First-principles data

| Compound | Space group | System | Theory | Remark | Result | observed |
|---|---|---|---|---|---|---|
| cubic InGa7As8 (indium gallium arsenide) | F-43m, No. 216 | at 300 K | r²SCAN | - | lattice heat conductivity 25 W/(m·K); isotopically pure κph 25 W/(m·K); κph with boundary scattering for 100 nm grains 9.6 W/(m·K); lattice thermal diffusivity αL 15 mm²/s; isochoric heat capacity per unit volume 1.65 MJ/(m³ K); anharmonic phonon line width in % of frequency (heat-capacity-weighted average) 0.54 | - |
| hexagonal intermetallic WRu3 | P-6m2, No. 187 | at 600 K | r²SCAN | metallic, and in good metals electrons carry most of the heat; by r2SCAN, their part is 40 W/(m K) at 300 K; the lattice part leaves out scattering by electrons, so may be too high | lattice heat conductivity 8.9 W/(m·K); isotopically pure κph 9.7 W/(m·K); κph with boundary scattering for 100 nm grains 7.5 W/(m·K); lattice thermal diffusivity αL 3.1 mm²/s; isochoric heat capacity per unit volume 2.89 MJ/(m³ K); anharmonic phonon line width in % of frequency (heat-capacity-weighted average) 0.93 | - |
| monoclinic Mg2Mn3O8 (magnesium manganese oxide) | C2/m, No. 12 | at 600 K | r2SCAN+U | - | lattice heat conductivity 8.3 W/(m·K); isotopically pure κph 8.4 W/(m·K); κph with boundary scattering for 100 nm grains 6.3 W/(m·K); lattice thermal diffusivity αL 2.2 mm²/s; isochoric heat capacity per unit volume 3.71 MJ/(m³ K); anharmonic phonon line width in % of frequency (heat-capacity-weighted average) 2.4 | - |
| orthorhombic As1 Rb3 Se4 | Pnma, No. 62 | at 300 K | r2SCAN+rVV10 | - | phonon thermal conductivity along the a axis 0.36 W/(m·K); lattice thermal conductivity κl in the b direction 0.42 W/(m·K); lattice thermal conductivity along [001] 0.32 W/(m·K) | - |
| trigonal Ge1 Mn1 O6 Te1 | P312, No. 149 | at 600 K | r2SCAN+U | - | phonon thermal conductivity along the a axis 6.1 W/(m·K); lattice thermal conductivity κl in the b direction 6.1 W/(m·K); lattice thermal conductivity along [001] 3.0 W/(m·K) | - |
| orthorhombic Eu3GaO6 (europium gallium oxide) | Cmc21, No. 36 | at 300 K | r²SCAN | - | lattice heat conductivity 5.4 W/(m·K); isotopically pure κph 5.4 W/(m·K); κph with boundary scattering for 100 nm grains 3.2 W/(m·K); lattice thermal diffusivity αL 2.2 mm²/s; isochoric heat capacity per unit volume 2.41 MJ/(m³ K); anharmonic phonon line width in % of frequency (heat-capacity-weighted average) 1.8 | - |
| tetragonal Ta4Rh5Sb5 (tantalum rhodium antimonide) | I-4, No. 82 | at 600 K | r²SCAN | - | phonon thermal conductivity along the a axis 5.7 W/(m·K); lattice thermal conductivity κl in the b direction 5.7 W/(m·K); lattice thermal conductivity along [001] 5.9 W/(m·K) | - |
| Al2O3 | C2/m | at 600 K | r²SCAN | - | lattice heat conductivity 7.1 W/(m·K); isotopically pure κph 7.1 W/(m·K); κph with boundary scattering for 100 nm grains 5.5 W/(m·K); lattice thermal diffusivity αL 2.1 mm²/s; isochoric heat capacity per unit volume 3.31 MJ/(m³ K); anharmonic phonon line width in % of frequency (heat-capacity-weighted average) 4.6 | - |
| monoclinic BaPt2P3 (barium platinum phosphide) | P21/c, No. 14 | at 300 K | r²SCAN | - | lattice heat conductivity 2.6 W/(m·K); isotopically pure κph 2.6 W/(m·K); κph with boundary scattering for 100 nm grains 1.8 W/(m·K); lattice thermal diffusivity αL 1.6 mm²/s; isochoric heat capacity per unit volume 1.62 MJ/(m³ K); anharmonic phonon line width in % of frequency (heat-capacity-weighted average) 1.5 | - |
| VSe | P63/mmc | at 300 K | r²SCAN | - | lattice heat conductivity 18 W/(m·K); isotopically pure κph 19 W/(m·K); κph with boundary scattering for 100 nm grains 13 W/(m·K); lattice thermal diffusivity αL 8.6 mm²/s; isochoric heat capacity per unit volume 2.11 MJ/(m³ K); anharmonic phonon line width in % of frequency (heat-capacity-weighted average) 0.63 | - |
| Y3AlO6 | Cmc21 | at 600 K | r²SCAN | - | phonon thermal conductivity along the a axis 2.8 W/(m·K); lattice thermal conductivity κl in the b direction 2.3 W/(m·K); lattice thermal conductivity along [001] 3.5 W/(m·K) | - |
| SNAS (Sr3Al3NbSi2O14) | - | at 300 K | r²SCAN | - | phonon thermal conductivity along the a axis 2.3 W/(m·K); lattice thermal conductivity κl in the b direction 2.3 W/(m·K); lattice thermal conductivity along [001] 3.2 W/(m·K) | - |
| catamarcaite (Cu6GeWS8) | - | at 300 K | r²SCAN | - | lattice heat conductivity 6.0 W/(m·K); isotopically pure κph 6.1 W/(m·K); κph with boundary scattering for 100 nm grains 2.4 W/(m·K); lattice thermal diffusivity αL 3.0 mm²/s; isochoric heat capacity per unit volume 1.98 MJ/(m³ K); anharmonic phonon line width in % of frequency (heat-capacity-weighted average) 2.4 | - |
| triclinic Cr1 O5 Se1 | P-1, No. 2 | at 300 K | r²SCAN | - | lattice heat conductivity 5.0 W/(m·K); isotopically pure κph 5.0 W/(m·K); κph with boundary scattering for 100 nm grains 3.8 W/(m·K); lattice thermal diffusivity αL 2.1 mm²/s; isochoric heat capacity per unit volume 2.44 MJ/(m³ K); anharmonic phonon line width in % of frequency (heat-capacity-weighted average) 2.6 | - |
| rhombohedral Ba2Zr7O16 (barium zirconium oxide) | R-3, No. 148 | at 300 K | r²SCAN | - | lattice heat conductivity 4.9 W/(m·K); isotopically pure κph 5.0 W/(m·K); κph with boundary scattering for 100 nm grains 3.4 W/(m·K); lattice thermal diffusivity αL 2.0 mm²/s; isochoric heat capacity per unit volume 2.47 MJ/(m³ K); anharmonic phonon line width in % of frequency (heat-capacity-weighted average) 2.6 | - |
| orthorhombic BaLu2S4 (barium lutetium sulfide) | Pnma, No. 62 | at 300 K | r²SCAN | - | lattice heat conductivity 3.7 W/(m·K); isotopically pure κph 3.7 W/(m·K); κph with boundary scattering for 100 nm grains 2.3 W/(m·K); lattice thermal diffusivity αL 2.4 mm²/s; isochoric heat capacity per unit volume 1.57 MJ/(m³ K); anharmonic phonon line width in % of frequency (heat-capacity-weighted average) 1.6 | - |
| KCr5S8 | C2/m | at 300 K | r²SCAN | - | lattice heat conductivity 4.2 W/(m·K); isotopically pure κph 4.2 W/(m·K); κph with boundary scattering for 100 nm grains 3.3 W/(m·K); lattice thermal diffusivity αL 2.1 mm²/s; isochoric heat capacity per unit volume 1.98 MJ/(m³ K); anharmonic phonon line width in % of frequency (heat-capacity-weighted average) 1.9 | - |
| monoclinic Ca2Ta2O7 (calcium tantalum oxide) | C2/m, No. 12 | at 300 K | r²SCAN | - | phonon thermal conductivity along the a axis 5.7 W/(m·K); lattice thermal conductivity κl in the b direction 4.3 W/(m·K); lattice thermal conductivity along [001] 5.0 W/(m·K) | - |
| pseudowollastonite-type SrGeO3 | C2/c, No. 15 | at 300 K | r²SCAN | - | lattice heat conductivity 2.2 W/(m·K); isotopically pure κph 2.2 W/(m·K); κph with boundary scattering for 100 nm grains 1.7 W/(m·K); lattice thermal diffusivity αL 1.1 mm²/s; isochoric heat capacity per unit volume 2.01 MJ/(m³ K); anharmonic phonon line width in % of frequency (heat-capacity-weighted average) 3.9 | - |
| orthorhombic Cs2MnTiSe4 (cesium manganese titanium selenide) | Fddd, No. 70 | at 300 K | r2SCAN+rVV10 | - | phonon thermal conductivity along the a axis 1.2 W/(m·K); lattice thermal conductivity κl in the b direction 0.42 W/(m·K); lattice thermal conductivity along [001] 0.26 W/(m·K) | - |
| perovskite LaRhO3 | - | at 300 K | r²SCAN | - | lattice heat conductivity 6.2 W/(m·K); isotopically pure κph 6.2 W/(m·K); κph with boundary scattering for 100 nm grains 4.3 W/(m·K); lattice thermal diffusivity αL 2.3 mm²/s; isochoric heat capacity per unit volume 2.66 MJ/(m³ K); anharmonic phonon line width in % of frequency (heat-capacity-weighted average) 2.1 | thermal conductivity = 1.5 W/(m K) (GdFeO3 type, polycrystal, 300 K) |
| ZnAl2Se4 | I-4 | at 300 K | r²SCAN | - | phonon thermal conductivity along the a axis 8.7 W/(m·K); lattice thermal conductivity κl in the b direction 8.7 W/(m·K); lattice thermal conductivity along [001] 11 W/(m·K) | - |
| NbP | I41md | at 600 K | r²SCAN | metallic, and in good metals electrons carry most of the heat; the lattice part leaves out scattering by electrons, so may be too high | lattice heat conductivity 24 W/(m·K); isotopically pure κph 24 W/(m·K); κph with boundary scattering for 100 nm grains 14 W/(m·K); lattice thermal diffusivity αL 9.4 mm²/s; isochoric heat capacity per unit volume 2.50 MJ/(m³ K); anharmonic phonon line width in % of frequency (heat-capacity-weighted average) 0.53 | - |
| tetragonal CdAs2 (cadmium arsenide) | I4122, No. 98 | at 600 K | r2SCAN+rVV10 | - | phonon thermal conductivity along the a axis 1.3 W/(m·K); lattice thermal conductivity κl in the b direction 1.3 W/(m·K); lattice thermal conductivity along [001] 2.6 W/(m·K) | - |